Simulation summary

Task: estimate the PBE result for In4GaAs2Bi3 (I-4m2).
Answer: volume of the conventional unit cell (20 atoms) 686.5 Å³

Q: What does r2SCAN give for orthorhombic As2Au3Ca8 (Cmmm)?
A: The volume of the unit cell is 727.0 Å³ and the number of atoms in the cell is 26.

Task: estimate the r²SCAN+rVV10 result for monoclinic O6Pb2Ti (C2/c).
Answer: unit cell volume 461.9 Å³ and number of formula units Z 4

Task: estimate the LDA result for CrPdOSe (Cm).
Answer: unit-cell volume (Z = 2) 107.9 Å³ and volume per atom 13.49 Å³

Q: What does r2SCAN give for CdZn2Te3 (C2221)?
A: The volume of the unit cell is 735.6 Å³, the number of atoms in the cell is 24 and the volume per atom is 30.65 Å³.

Q: What does r2SCAN give for cubic GaIn3O6 (Ia-3)?
A: The unit-cell volume is 980.8 Å³ and the number of formula units Z is 8.

Task: estimate the r2SCAN result for orthorhombic RhSc6Zn2 (Immm).
Answer: conventional cell volume (Z = 4) 731.5 Å³

Task: estimate the PBEsol result for monoclinic IrScSi2Ti (C2/m).
Answer: unit cell volume 312.8 Å³ and number of formula units Z 4

Q: What does r2SCAN give for tetragonal Mn3O4Sr (P4/mmm)?
A: The volume of the unit cell (Z = 1) is 109.6 Å³.

Task: estimate the HISS result for monoclinic C2Ge13Si (Cm).
Answer: cell volume 612.2 Å³ and number of formula units Z 2

Q: What does r2SCAN give for trigonal Co2Fe3Ti4 (P-3m1)?
A: The conventional cell volume (9 atoms) is 119.4 Å³ and the volume per atom is 13.27 Å³.

Q: What does HSEsol give for cubic AuCuTaZn (F-43m)?
A: The unit-cell volume is 240.2 Å³ and the number of formula units Z is 4.

Q: What does PET-MAD-S 1.6 (machine-learned potential) give for rhombohedral Br6NiSr (R-3m)?
A: The cell volume V (hexagonal axes, 24 atoms) is 712.8 Å³.

Q: What does PBEsol give for SiC (P3m1)?
A: The unit cell volume is 103.5 Å³ and the number of formula units Z is 5.

Q: What does r2SCAN give for CuCd2GaS4 (I-42m)?
A: The volume of the unit cell is 349.0 Å³, the number of formula units Z is 2 and the volume per atom is 21.81 Å³.

Task: estimate the PBEsol result for hexagonal BGaMo2 (P6_3/mmc).
Answer: cell volume (8 atoms) 106.6 Å³

Q: What does r2SCAN give for tetragonal NbO4Y (I4_1/amd)?
A: The cell volume (Z = 4) is 349.7 Å³.

Q: What does SevenNet-l3i5 (machine-learned potential) give for hexagonal Fe2SeTe (P-6m2)?
A: The cell volume is 67.54 Å³ and the number of atoms in the cell is 4.

Q: What does r2SCAN give for monoclinic AlLu3O9SiSr (P2_1/c)?
A: The cell volume V (60 atoms) is 798.0 Å³ and the volume per atom is 13.30 Å³.

Q: What does HSEsol give for triclinic Cd31S8Se24Sn (P1)?
A: The volume of the unit cell (64 atoms) is 1745 Å³.

Q: What does HSE06 give for tetragonal AlCu2InSe4 (I-4)?
A: The volume of the conventional unit cell (16 atoms) is 374.1 Å³.

Q: What does r²SCAN+rVV10 give for monoclinic Mo6Te6Ti (C2/m)?
A: The unit cell volume is 648.7 Å³, the number of formula units Z is 2 and the volume per atom is 24.95 Å³.

Q: What does r²SCAN+rVV10 give for monoclinic Au2NiPt (P2/m)?
A: The volume of the conventional unit cell is 61.03 Å³ and the number of formula units Z is 1.

Q: What does SevenNet-0 (machine-learned potential) give for tetragonal P2Zn3?
A: The volume of the unit cell is 756.8 Å³, the number of formula units Z is 8 and the volume per atom is 18.92 Å³.

Task: estimate the MACE-MPA-0 (machine-learned potential) result for Sc4VN5 (R-3m).
Answer: volume of the unit cell (hexagonal axes) 324.3 Å³ and number of formula units Z 3

Task: estimate the PBE+D3(BJ) result for monoclinic S3SeSn2 (Cm).
Answer: unit cell volume (12 atoms) 279.0 Å³

Task: estimate the PET-OMat-S (machine-learned potential) result for Y2CoRu3P4 (C222).
Answer: volume of the conventional unit cell 304.7 Å³, number of atoms in the cell 20 and volume per atom 15.23 Å³

Q: What does PBEsol give for orthorhombic Bi2O6PbRu (Pmm2)?
A: The unit cell volume (Z = 1) is 161.8 Å³.

Q: What does r2SCAN give for trigonal Ba2Nb3O9 (P-3m1)?
A: The unit cell volume (Z = 1) is 196.7 Å³.

Q: What does LDA give for rhombohedral CSi3 (R3m)?
A: The volume of the conventional unit cell (hexagonal axes) is 169.3 Å³ and the number of atoms in the cell is 12.

Q: What does r²SCAN+U give for MnNbVO6 (P21/m)?
A: The unit cell volume (18 atoms) is 216.2 Å³.

Q: What does PET-MAD-S 1.6 (machine-learned potential) give for triclinic CdMgSSe (P1)?
A: The unit-cell volume is 199.9 Å³ and the number of formula units Z is 2.